Calculated properties

Sr$_{4}$As$_{2}$O (space group I4/mmm, no. 139), arsenic vacancy defect by r²SCAN+rVV10 with HSE06 band edges (remark: further charges may be stable) → free-to-bound emission linewidth at 300 K (electron capture in charge state +2) 0.37 eV
MgTeO$_{4}$ (space group P2/c, no. 13), antimony incorporated on the tellurium sublattice by r²SCAN with HSE06 band edges (remark: further charges may be stable) → free-to-bound emission linewidth at 300 K (electron capture in charge state 0) 0.66 eV
sodium palladium oxide Na$_{2}$PdO$_{2}$ (space group Immm, no. 71), carbon incorporated on the oxygen sublattice by r²SCAN with HSE06 band edges → FWHM at 300 K of the luminescence from hole capture by a centre of charge -1 0.38 eV
Li4InAsO6 (space group C2), Mo on As's site by r²SCAN with HSE06 band edges (remark: further charges may be stable) → FWHM at 300 K of the luminescence from hole capture by a centre of charge 0 0.71 eV
rubidium actinium bismuth sulfide Rb$_{3}$Ac$_{2}$BiS$_{6}$ (space group C2/m, no. 12), barium incorporated on the rubidium sublattice, on the 4g position, fractional coordinates 0, 0.33, 0 by r²SCAN+rVV10 with HSE06 band edges (remark: further charges may be stable) → FWHM at 300 K of the luminescence from hole capture by a centre of charge -1 0.46 eV
barium indium oxide BaIn$_{2}$O$_{4}$ (space group P2$_{1}$/c, no. 14), oxygen interstitial by r²SCAN with HSE06 band edges (remark: further charges may be stable) → FWHM at 300 K of the luminescence from hole capture by a centre of charge -2 0.54 eV
strontium titanate (SrTiO$_{3}$) (space group R$\bar{3}$c, no. 167), titanium vacancy defect by r²SCAN with HSE06 band edges (remark: further charges may be stable; By its imaginary polar vibration the perfect crystal would distort at 0 K, and these numbers are for the undistorted form) → free-to-bound emission linewidth at 300 K (electron capture in charge state +1) 0.79 eV
Zr3SiO8 (space group I-42m), Nb on Zr's site, site 4d at 0 0.5 0.25 by r²SCAN with HSE06 band edges → FWHM at 300 K of the luminescence from hole capture by a centre of charge 0 0.67 eV
Si2(CN2)N2 (space group Aea2), Al on Si's site by DFT-HSE06 (remark: further charges may be stable) → free-to-bound emission linewidth at 300 K (electron capture in charge state 0) 0.55 eV
ZnWO4 (space group P2/c), Nb on W's site by r²SCAN with HSE06 band edges → free-to-bound emission linewidth at 300 K (electron capture in charge state 0) 0.63 eV
ordered Ga$_{0.25}$Al$_{0.75}$P (space group P$\bar{4}$3m, no. 215), antisite phosphorus on the gallium sublattice by r²SCAN with HSE06 band edges → free-to-bound emission linewidth at 300 K (electron capture in charge state +2) 0.29 eV
zinc-blende magnesium sulfide, copper incorporated on the magnesium sublattice by r²SCAN with HSE06 band edges → free-to-bound emission linewidth at 300 K (electron capture in charge state 0) 0.36 eV
alpha-V2O5 (space group Pmmn), interstitial V by r²SCAN+rVV10 with HSE06 band edges (remark: further charges may be stable) → free-to-bound emission linewidth at 300 K (electron capture in charge state +4) 0.45 eV
magnesium hafnium oxide Mg$_{2}$HfO$_{4}$ (space group C2/m, no. 12), oxygen vacancy defect, Wyckoff position 4i (0.16, 0, 0.32) by r²SCAN with HSE06 band edges (remark: further charges may be stable) → FWHM at 300 K of the luminescence from hole capture by a centre of charge +1 0.72 eV
SrCa2BiN (space group P4/mmm), N vacancy by r²SCAN+rVV10 with HSE06 band edges (remark: further charges may be stable) → FWHM at 300 K of the luminescence from hole capture by a centre of charge +1 0.26 eV
V$_{2}$O$_{3}$(SeO$_{3}$)$_{2}$ (space group P2$_{1}$/c, no. 14), chlorine incorporated on the oxygen sublattice, at (0.06, 0.54, 0.84) on a 4e lattice site by r²SCAN+rVV10 with HSE06 band edges (remark: further charges may be stable) → FWHM at 300 K of the luminescence from hole capture by a centre of charge 0 0.55 eV
zinc-blende Ge$_{0.5}$Si$_{0.5}$, interstitial arsenic by r²SCAN with HSE06 band edges → FWHM at 300 K of the luminescence from hole capture by a centre of charge -1 0.17 eV
YAlO3 (space group Pnma), Al vacancy by r²SCAN with HSE06 band edges → free-to-bound emission linewidth at 300 K (electron capture in charge state -2) 0.67 eV
magnesium orthovanadate (Mg$_{3}$V$_{2}$O$_{8}$) (space group R$\bar{3}$m, no. 166), silicon incorporated on the vanadium sublattice by r²SCAN with HSE06 band edges (remark: further charges may be stable) → free-to-bound emission linewidth at 300 K (electron capture in charge state 0) 0.55 eV
manganese aluminum silicide MnAlSi (space group I4mm, no. 107), silicon vacancy defect by r²SCAN with HSE06 band edges (remark: further charges may be stable) → FWHM at 300 K of the luminescence from hole capture by a centre of charge -4 0.23 eV
silver cadmium indium sulfide AgCd$_{2}$InS$_{4}$ (space group I$\bar{4}$2m, no. 121), nitrogen incorporated on the sulfur sublattice by r²SCAN+rVV10 with HSE06 band edges → free-to-bound emission linewidth at 300 K (electron capture in charge state 0) 0.26 eV
YAlTeO$_{6}$ (space group P$\bar{3}$1c, no. 163), antisite aluminum on the tellurium sublattice by r²SCAN with HSE06 band edges (remark: further charges may be stable) → free-to-bound emission linewidth at 300 K (electron capture in charge state -2) 0.75 eV
carbon (C) (space group Fd$\bar{3}$m, no. 227), substitutional palladium atom by DD-RSH-CAM → free-to-bound emission linewidth at 300 K (electron capture in charge state +1) 0.38 eV
cubic zirconium oxysulfide, nitrogen incorporated on the sulfur sublattice by r²SCAN with HSE06 band edges → free-to-bound emission linewidth at 300 K (electron capture in charge state 0) 0.57 eV
strontium scandium fluoride SrSc$_{2}$F$_{8}$ (space group C2/m, no. 12), magnesium incorporated on the scandium sublattice by r²SCAN with HSE06 band edges → free-to-bound emission linewidth at 300 K (electron capture in charge state 0) 0.93 eV
Zn$_{2}$Te$_{3}$O$_{8}$ (space group C2/c, no. 15), antisite tellurium on the zinc sublattice by r²SCAN with HSE06 band edges (remark: further charges may be stable) → FWHM at 300 K of the luminescence from hole capture by a centre of charge -2 0.52 eV
barium silver scandium sulfide BaAgScS$_{3}$ (space group Pnma, no. 62), sulfur vacancy defect, Wyckoff position 4c at (0.11, 0.25, 0.86) by r²SCAN with HSE06 band edges (remark: further charges may be stable) → free-to-bound emission linewidth at 300 K (electron capture in charge state +2) 0.44 eV
zinc-blende ZnS (space group F$\bar{4}$3m, no. 216), carbon incorporated on the sulfur sublattice by r²SCAN with HSE06 band edges → FWHM at 300 K of the luminescence from hole capture by a centre of charge -2 0.37 eV
smithsonite (ZnCO3) (space group R-3c), S on O's site by r²SCAN with HSE06 band edges (remark: further charges may be stable) → free-to-bound emission linewidth at 300 K (electron capture in charge state +1) 0.65 eV
Ga7BN8 (space group Cm), interstitial N by r²SCAN with HSE06 band edges (remark: further charges may be stable) → free-to-bound emission linewidth at 300 K (electron capture in charge state +1) 0.64 eV
yttrium scandium oxide Y$_{3}$ScO$_{6}$ (space group Cmc2$_{1}$, no. 36), zirconium incorporated on the yttrium sublattice, Wyckoff position 8b at (0.2, 0.39, 0.05) by r²SCAN with HSE06 band edges → FWHM at 300 K of the luminescence from hole capture by a centre of charge 0 0.61 eV
thorium nitride iodide (ThNI) (space group P4/nmm, no. 129), iodine vacancy defect by r²SCAN+rVV10 with HSE06 band edges (remark: further charges may be stable) → FWHM at 300 K of the luminescence from hole capture by a centre of charge 0 0.41 eV